Calculated properties

crystal & space group & functional & result & experiment \\
\hline
Li4WO5 & P-1 & r2SCAN+U & crystallographic density D$_x$ 5.46 g/cm^3; formation energy with respect to competing phases -48 meV atom⁻¹ & - \\
trigonal YIn$_2$O$_2$ & #164 & r2SCAN & crystallographic density D$_x$ 5.79 g/cm^3; cohesive energy per atom 5.06 eV/atom; density of states at the Fermi level 0.17 per eV per atom & - \\
CuNb2O6 & C2 & r2SCAN & crystallographic density D$_x$ 5.75 g/cm^3 & CuNb2O6 (phase not stated): density 5.6 g/cm³ \\
MgIn2GeN4 & I-42m & r2SCAN & crystallographic density D$_x$ 5.84 g/cm^3; formation energy with respect to competing phases 40 meV atom⁻¹; cohesive energy per atom 4.07 eV/atom & - \\
monoclinic Lu$_{31}$SbO$_{32}$(O$_2$)$_{16}$ & #8 & r2SCAN & crystallographic density D$_x$ 9.35 g/cm^3; formation energy with respect to competing phases 67 meV atom⁻¹; cohesive energy per atom 6.44 eV/atom & - \\
orthorhombic Sr$_2$AuSn$_3$ & #69 & r2SCAN & crystallographic density D$_x$ 6.56 g/cm^3 & - \\
tetragonal Rb$_2$CaMgAs$_2$ & #115 & r2SCAN & crystallographic density D$_x$ 3.362 g/cm^3; mean distance to the closest neighbouring atom 3.111 Å; lattice constant a 4.860 Å; unit-cell parameter c 8.054 Å; mean distance d$_{avg}$ of the 4 nearest atoms from the As site 2.858 Å & - \\
orthorhombic MnIn$_8$V$_7$O$_{32}$ & #42 & r2SCAN & crystallographic density D$_x$ 4.72 g/cm^3; formation energy with respect to competing phases 22 meV atom⁻¹; cohesive energy per atom 5.24 eV/atom & - \\
chalcopyrite LiAlTe$_2$ & - & r2SCAN & crystallographic density D$_x$ 3.98 g/cm^3; formation energy with respect to competing phases -57 meV atom⁻¹; cohesive energy per atom 3.28 eV/atom & - \\
orthorhombic GeSe$_2$ & #20 & r2SCAN & crystallographic density D$_x$ 4.142 g/cm^3; mean distance to the closest neighbouring atom 2.370 Å; lattice constant a 5.786 Å; lattice constant b 11.64 Å; unit-cell parameter c 10.98 Å; mean distance d$_{avg}$ of the 4 nearest atoms from the Ge site 2.380 Å & GeSe2 (amorphous): density 4.22 g/cm³ \\
monoclinic AgH$_4$C$_2$N$_3$O$_2$ & #14 & rVV10 & crystallographic density D$_x$ 2.654 g/cm^3; mean distance to the closest neighbouring atom 1.212 Å; lattice constant a 3.889 Å; lattice constant b 15.91 Å; unit-cell parameter c 8.914 Å; β angle of the conventional unit cell 107.7 ° & - \\
monoclinic Ba$_3$LaZr$_2$Ti$_2$N$_8$ & #6 & r2SCAN+rVV10 & crystallographic density D$_x$ 5.96 g/cm^3; formation energy with respect to competing phases 38 meV atom⁻¹; cohesive energy per atom 6.06 eV/atom; density of states at the Fermi level 0.21 per eV per atom & - \\